Computed values

| Compound | Space group | Theory | Result |
|---|---|---|---|
| monoclinic Sc5Ni2Ga5 | C2/m, monoclinic | r2SCAN | Ga 4p PDOS per atom integrated over occupied states 2.6; gallium 4p band centre (filled states only, Fermi level at zero) -2.51 eV |
| hexagonal CdThMo3O12 | P6_3/m, hexagonal | r2SCAN | Cd 4d PDOS per atom integrated over occupied states 9.9; barycentre of the filled part of the Cd 4d band referenced to the valence band edge E_v -6.03 eV; Th 6d PDOS per atom integrated over occupied states 1.3; barycentre of the filled part of the Th 6d band referenced to the valence band edge E_v -3.21 eV; Th 5f PDOS per atom integrated over occupied states 0.5; barycentre of the filled part of the Th 5f band referenced to the valence band edge E_v -2.04 eV |
| tetragonal YbCu4Ga8 | I4/mmm, tetragonal | r2SCAN | Yb 5d PDOS per atom integrated over occupied states 2.3; ytterbium 5d band centre (filled states only, Fermi level at zero) -3.99 eV; Yb 4f PDOS per atom integrated over occupied states 13.7; ytterbium 4f band centre (filled states only, Fermi level at zero) -0.55 eV; Cu 3d PDOS per atom integrated over occupied states 9.7; copper 3d band centre (filled states only, Fermi level at zero) -3.94 eV |
| tetragonal Li2RhPtCd2In2 | P-4m2, tetragonal | r2SCAN | In 5s PDOS per atom integrated over occupied states 1.3; indium 5s band centre (filled states only, Fermi level at zero) -6.08 eV; In 5p PDOS per atom integrated over occupied states 2.7; indium 5p band centre (filled states only, Fermi level at zero) -2.98 eV |
| hexagonal SrPd2Ga3 | P6/mmm, hexagonal | r2SCAN | Pd 4d PDOS per atom integrated over occupied states 9.3; palladium 4d band centre (filled states only, Fermi level at zero) -3.30 eV; Ga 4s PDOS per atom integrated over occupied states 1.1; gallium 4s band centre (filled states only, Fermi level at zero) -6.69 eV; Ga 4p PDOS per atom integrated over occupied states 2.3; gallium 4p band centre (filled states only, Fermi level at zero) -3.16 eV |
| cubic CaAgAuSn | F-43m, cubic | r2SCAN | Ag 4d PDOS per atom integrated over occupied states 9.9; silver 4d band centre (filled states only, Fermi level at zero) -5.19 eV; Au 5d PDOS per atom integrated over occupied states 9.8; gold 5d band centre (filled states only, Fermi level at zero) -4.70 eV; Sn 5s PDOS per atom integrated over occupied states 1.7; tin 5s band centre (filled states only, Fermi level at zero) -7.44 eV |
| rhombohedral AgReBr6 | R-3, rhombohedral | r²SCAN+rVV10 | Ag 4d PDOS per atom integrated over occupied states 9.8; silver 4d band centre (filled states only, Fermi level at zero) -2.93 eV; Re 5d PDOS per atom integrated over occupied states 5.2; rhenium 5d band centre (filled states only, Fermi level at zero) -3.39 eV; Br 4p PDOS per atom integrated over occupied states 5.3; bromine 4p band centre (filled states only, Fermi level at zero) -2.69 eV |
| monoclinic Mg2Au4Zn3 | C2/m, monoclinic | r2SCAN | Au 5d PDOS per atom integrated over occupied states 9.8; gold 5d band centre (filled states only, Fermi level at zero) -5.19 eV; Zn 3d PDOS per atom integrated over occupied states 10; zinc 3d band centre (filled states only, Fermi level at zero) -7.86 eV |